Crystal, Space group, Method, Remark, Result
AlGaSe3, Cc, GGA-PBE, -, unit cell volume 523.4 Å³; number of atoms in the cell 20
HgAg4Ge2S7, Cc, r2SCAN+rVV10, -, unit cell volume 1243 Å³; number of atoms in the cell 56
HgZnSi2O6, P3m1, GGA-PBEsol, -, unit cell volume (10 atoms) 105.2 Å³
Ti2CSi, Pmc21, GGA-PBEsol, -, unit cell volume (Z = 2) 92.84 Å³
Mn9Ba3Sb2As6, Imm2, r2SCAN+rVV10, -, unit cell volume (Z = 2) 936.0 Å³
InSbTe2, C2/m, GGA-PBEsol, -, unit cell volume (Z = 2) 245.6 Å³; volume per atom 30.70 Å³
Sn2Hg2AgCu3S4Se4, P1, r²SCAN, -, unit cell volume 378.9 Å³; number of formula units Z 1; volume per atom 23.68 Å³
Al6TeSe2S3, P3m1, r2SCAN+D4, -, unit cell volume 293.0 Å³; number of formula units Z 1; volume per atom 24.42 Å³
MnNaCsTe2, I-4m2, r2SCAN+rVV10, -, unit cell volume (Z = 2) 347.6 Å³
Nd5B4C4S5, Cmce, r2SCAN+rVV10, -, unit cell volume (72 atoms) 1176 Å³
Mn4GeSi, P2/m, r²SCAN, -, unit cell volume 81.30 Å³; number of formula units Z 1
Al2SrGeO6, C2/c, r²SCAN, -, unit cell volume 555.2 Å³; number of formula units Z 4
NiTeS, Pmn21, r²SCAN, -, unit cell volume (Z = 2) 116.8 Å³; volume per atom 19.47 Å³
V3AlO6, R3, MACE-MPA-0 (machine-learned potential), not the ground state, "unit cell volume (hexagonal axes, 30 atoms) 304.4 Å³"
RhPb4Sb3O13, R3m, r²SCAN, -, "unit cell volume (hexagonal axes, 63 atoms) 871.9 Å³"
aluminium (Al), Pm-3n, WC, -, unit cell volume (8 atoms) 134.5 Å³; volume per atom 16.81 Å³
IrLi, P-6m2, SevenNet-l3i5 (machine-learned potential), -, unit cell volume 27.25 Å³; number of formula units Z 1
eskolaite (chromic oxide), -, MACE-MPA-0 (machine-learned potential), -, unit cell volume (hexagonal axes) 307.6 Å³; number of atoms in the cell 30; volume per atom 10.25 Å³
Cr2InScO8, P-3m1, GGA-PBEsol, -, unit cell volume (12 atoms) 189.8 Å³; volume per atom 15.82 Å³
TiHfPb2O6, P4/mmm, MACE-MPA-0 (machine-learned potential), -, unit cell volume 135.1 Å³; number of formula units Z 1; volume per atom 13.51 Å³
ordered In0.625Ga0.375As, Pmm2, GGA-PBEsol, -, unit cell volume (16 atoms) 417.4 Å³
NaAg2TiS4, P-42m, r²SCAN, -, unit cell volume 196.5 Å³; number of formula units Z 1
Sn3TeSeS2, P-1, GGA-PBEsol, -, unit cell volume 381.4 Å³; number of formula units Z 2
NiSn2Te3, P63/mmc, r2SCAN+rVV10, -, unit cell volume (12 atoms) 357.4 Å³